Simulation summary

rhombohedral Bi2Se3 (space group R-3m), Se vacancy, site 6c at 0 0 0.21, in the growth that favours it most by r2SCAN+rVV10 with HSE06 band edges (remark: further charges may be stable) -> defect formation energy at mid-gap 0.80 eV
LiTlS (space group P4/nmm), interstitial Tl, optimal growth conditions for forming the defect by r2SCAN+rVV10 with HSE06 band edges (remark: further charges may be stable) -> defect formation energy at mid-gap 0.71 eV
In₄Se₃ (tetraindium triselenide) (space group Pnnm), Sb at the Se position, Wyckoff site 4g, x = 0.35, y = 0.1, z = 0, growth conditions minimizing the defect's E_form by r2SCAN+rVV10 with HSE06 band edges -> defect formation energy at mid-gap 0.65 eV
ZnGa₂Se₄ (zinc gallium selenide) (space group P4̄2m), Al at the Zn position, optimal growth conditions for forming the defect by r2SCAN with HSE06 band edges -> defect formation energy at mid-gap -0.13 eV